## NiCu3Al2 (space group Cmmm)
optB88-vdW results
unit cell volume: 151.3 Å³
number of formula units Z: 2
volume per atom: 12.61 Å³

## wurtzite AlP (space group P63mc)
GFN1-xTB (tight binding) results
unit cell volume (4 atoms): 86.05 Å³

## Zr3RhPt2ZnAl2 (space group Amm2)
r²SCAN results
unit cell volume: 314.1 Å³
number of atoms in the cell: 18

## TaNb2W2Ru (space group Cmmm)
HSE results
unit cell volume: 195.5 Å³
number of formula units Z: 2

## Nb3Mo5 (space group Cmmm)
HSE results
unit cell volume (16 atoms): 258.6 Å³
volume per atom: 16.16 Å³

## TiCo3Al2 (space group Cmmm)
r²SCAN results
unit cell volume (24 atoms): 289.0 Å³

## rhombohedral antimony(III) selenide
PET-OMat-S+D3(BJ) (machine-learned potential) results
unit cell volume (hexagonal axes, 15 atoms): 396.9 Å³

## LaAuSb2 (space group P4/nmm)
r2SCAN+rVV10 results
unit cell volume (Z = 2): 208.5 Å³